{"compound": "Sc₃Zr₂TiN₆ (scandium zirconium titanium nitride)", "space_group": "C2/m", "method": "DFT (r2SCAN)", "lightness (L*)": 63, "CIE 1976 a* coordinate": 42, "CIELAB b*": 31, "metric chroma C*ab": 53}
{"compound": "Eu4LuSn3S12", "space_group": "Pmc21", "method": "DFT (r2SCAN)", "D(EF) [per eV per atom]": 0.81}
{"compound": "LaSbO₄ (lanthanum orthoantimonate)", "space_group": "P2₁/c", "method": "DFT (r2SCAN)", "C46 [GPa]": -6.3}
{"compound": "C₁₂H₁₄FeN₄O₆", "space_group": "P1̄", "method": "r²SCAN+rVV10", "C44 [GPa]": 11.1, "C55 [GPa]": 21.1, "C66 [GPa]": 9.9, "C14 [GPa]": 10.4, "C15 [GPa]": -17.0, "C16 [GPa]": -12.1}
{"compound": "La₂Ni₄AlSi (lanthanum nickel aluminum silicide)", "space_group": "P3̄m1", "method": "DFT (r2SCAN)", "n(Al 3p) per atom summed over filled states": 2.4, "EF-referenced center of mass of the occupied Al 3p partial DOS [eV]": -2.79, "n(Si 3p) per atom summed over filled states": 3.1, "EF-referenced center of mass of the occupied Si 3p partial DOS [eV]": -3.43}
{"compound": "OsAlP (osmium aluminum phosphide)", "space_group": "Aea2", "system": "(100)-oriented surface", "method": "r²SCAN+rVV10", "remark": "may be polar", "surface energy per unit area [J/m2]": 2.16}
{"compound": "Sc-Hf-Ga compound Sc₄HfGa₅", "space_group": "P4/mmm", "method": "DFT (r2SCAN)", "D(EF) [per eV per atom]": 0.58}
{"compound": "H4GeNCl3", "space_group": "R3", "method": "HSE06+D3", "min. optical phonon freq. at Γ (imag. as negative) [1/cm]": 46.60}
{"compound": "TiSi2-type RuAl₂(111)/rhombohedral MnTiO₃(0001) interface", "method": "r²SCAN+rVV10 with HSE06 band edges", "valence band offset (RuAl₂ relative to MnTiO₃) [eV]": 2.75, "conduction band offset (RuAl₂ relative to MnTiO₃) [eV]": -0.01}
{"compound": "orthorhombic CaSc₂O₄(001)/rhombohedral YOF(0001) stack", "method": "r²SCAN+rVV10", "interface separation energy [J/m2]": 1.05, "minimum interfacial distance [Å]": 2.10, "interface dipole (ID) [eV]": 0.17}
{"compound": "Ta₃GeN", "space_group": "Cmcm", "system": "(001)-oriented surface, TaGe termination above Ta", "method": "DFT (r2SCAN)", "work function [eV]": 3.80}
{"compound": "K4B10O15(OH)4", "space_group": "C2/c", "system": "(110) surface, ending in half a plane of O over H, O (out of B2O5), B (out of KB2OH), O (out of 3 O), half a plane of B, 2 O (out of 3 O), KBOH (out of KB2OH), B2O4 (out of B2O5), BH, B, half a plane of O and K2BO3, from the bulk band edges", "method": "hybrid DFT (HSE06)", "surface electron affinity [eV]": 1.47}
{"compound": "Ca₄RhN (calcium rhodium nitride)", "space_group": "C2/c", "method": "DFT (r2SCAN)", "D(EF) [per eV per atom]": 0.41}
{"compound": "Ca₈Zn₃CoSi₈O₂₈", "space_group": "P4̄", "method": "r²SCAN+U", "C11 [GPa]": 185, "C12 [GPa]": 65.7, "C13 [GPa]": 56.7, "C33 [GPa]": 165, "C44 [GPa]": 26.8, "C66 [GPa]": 31.2}
{"compound": "Pd-Au-In compound Pd₃AuIn", "space_group": "Cmcm", "method": "DFT (r2SCAN)", "n(Pd 4d) per atom summed over filled states": 9.4, "EF-referenced center of mass of the occupied Pd 4d partial DOS [eV]": -2.50, "n(Au 5d) per atom summed over filled states": 9.7, "EF-referenced center of mass of the occupied Au 5d partial DOS [eV]": -4.43, "n(In 5s) per atom summed over filled states": 1.2, "EF-referenced center of mass of the occupied In 5s partial DOS [eV]": -6.09}
{"compound": "La-Rh-Ir-Sn compound La₃Rh₂IrSn₃", "space_group": "P6̄2m", "method": "DFT (r2SCAN)", "n(Ir 5d) per atom summed over filled states": 8.1, "EF-referenced center of mass of the occupied Ir 5d partial DOS [eV]": -2.53, "n(Sn 5s) per atom summed over filled states": 1.3, "EF-referenced center of mass of the occupied Sn 5s partial DOS [eV]": -7.55, "n(Sn 5p) per atom summed over filled states": 2.7, "EF-referenced center of mass of the occupied Sn 5p partial DOS [eV]": -2.75}
{"compound": "Ca2YSbO6", "space_group": "P21/c", "method": "DFT (r2SCAN)", "κ_lat along the highest-conductivity axis (T = 300 K, r²SCAN) [W/(m K)]": 4.50}
{"compound": "Co₅GaAs (cobalt gallium arsenide)", "space_group": "P4/mmm", "method": "DFT (r2SCAN)", "mean atomic volume [Å3/atom]": 12.1}
{"compound": "AgBiSCl₂", "space_group": "Cmcm", "method": "HSE06 + SOC", "intrinsic a-axis conductivity normalised by the relaxation time τ at 900 K [×10¹⁸ per Ω m s]": 0.00094, "b-axis electrical conductivity per relaxation time σ/τ of the undoped material at 900 K [×10¹⁸ per Ω m s]": 0.00023, "conductivity-to-relaxation-time ratio (undoped, c direction, 900 K) [×10¹⁸ per Ω m s]": 0.00057}
{"compound": "SrNdGaGeO6", "space_group": "P21", "method": "DFT (r2SCAN)", "remark": "4f moments left out", "magnetic moment [Bohr magnetons per atom]": 0.00}
{"compound": "Pb2H3I", "space_group": "P-3m1", "method": "DFT (PBEsol)", "calculated energy gap [eV]": 0.00}
{"compound": "GaAl₃N₄ (gallium aluminum nitride)", "space_group": "P4̄3m", "system": "N-on-Ga antisite defect (NGa)", "method": "DD-RSH-CAM", "E(+2/+1) - E_VBM [eV]": 1.83, "E_CBM - E(+2/+1) [eV]": 3.66, "E(+1/0) - E_VBM [eV]": 2.75, "E_CBM - E(+1/0) [eV]": 2.74, "E(0/−1) - E_VBM [eV]": 3.41, "E_CBM - E(0/−1) [eV]": 2.08}
{"compound": "WMoC (tungsten molybdenum carbide)", "space_group": "P3̄m1", "method": "PET-MAD-S 1.6 (machine-learned potential)", "mean atomic volume [Å3/atom]": 12.5}
{"compound": "BaScF5", "space_group": "Immm", "method": "DFT (r2SCAN)", "m*h,∥c [m_e]": 7.2, "hole effective mass along the a axis [m_e]": 7.4}